Simulation summary

We ran r2SCAN+U+rVV10 on TlBiCoCl6 (P312) and found that its electron effective mass m* is 24.00 m₀.